Task: estimate the r2SCAN result for MnCu₃ (I4/mmm).
Answer: colour CIELAB (L*) 75, colour CIELAB (a*) 4, colour CIELAB (b*) 1 and colour CIELAB (C*) 4

Task: estimate the SevenNet-l3i5 (machine-learned potential) result for Zr2Mo3Ni (R-3m) (remark: without LO-TO splitting).
Answer: top optical phonon 266 cm⁻¹

Task: estimate the r2SCAN+U result for Pu₂ClF₆ (Immm).
Answer: absorption of a small sphere in water (400 to 700 nm) 2.1 μm²/μm³ and absorption of a small sphere in water (700 to 1350 nm) 0.22 μm²/μm³

Task: estimate the r2SCAN result for Y₂VAsO₈ (I4̄).
Answer: energy of formation -2.99 eV per atom

Task: estimate the r2SCAN result for HfCoSi₃ (Cmmm).
Answer: theoretical band gap with spin-orbit coupling 0.00 eV

Task: estimate the HSE06 result for the (110) surface of CaZnO2 (Pna21) (ending in ZnO over ZnO, from the bulk band edges).
Answer: surface electron affinity 3.65 eV

Task: estimate the r2SCAN result for a (100)-oriented high-temperature La₂WO₆ surface (2 O termination above O, La and W and, on the other side, 2 O termination above La₂WO₂).
Answer: mean surface energy 1.01 J/m², filled surface states above valence top 0.34 eV and mean tensile surface stress averaged over directions 0.2 N/m

Q: What does r2SCAN give for Y4RhIr3 (P4/mmm)?
A: The net spin moment (with spin-orbit coupling) is 0.23 μB per formula unit.